* Cd2NiO3 (P-3m1): SevenNet-l3i5 (machine-learned potential) cell volume (6 atoms) 72.86 Å³
* Cs3BaMg2H9 (P-3m1, trigonal): r²SCAN unit-cell volume 272.1 Å³, number of atoms in the cell 15
* Co2SiO4 (Pnma, orthorhombic): r²SCAN unit-cell volume (Z = 4) 292.6 Å³, volume per atom 10.45 Å³
* TiSiC2 (R3m, rhombohedral): PBEsol unit-cell volume (hexagonal axes, 12 atoms) 139.0 Å³
* Cs3Sr2PaSe6 (C2/m): r2SCAN+rVV10 volume of the unit cell (24 atoms) 839.0 Å³, volume per atom 34.96 Å³
* antifluorite Na2O: PBEsol+D3(BJ) unit cell volume (12 atoms) 162.3 Å³, volume per atom 13.52 Å³
* ReVB2 (Amm2, orthorhombic): HSE06 unit cell volume (8 atoms) 74.27 Å³
* PbZn3SeTe3 (Pmm2, orthorhombic): LDA unit cell volume 235.7 Å³, number of atoms in the cell 8
* BaLaCuSe3 (P21/m, monoclinic): r²SCAN cell volume 353.2 Å³, number of formula units Z 2
* LaPdSi2 (Cmcm, orthorhombic): HSE12+SOC cell volume 310.6 Å³, number of atoms in the cell 16
* Dy2O3 (P-3m1): r²SCAN cell volume 67.25 Å³, number of atoms in the cell 5, volume per atom 13.45 Å³
* Gd2FeSbO7 (Imma, orthorhombic): r2SCAN+U unit cell volume 550.0 Å³, number of atoms in the cell 44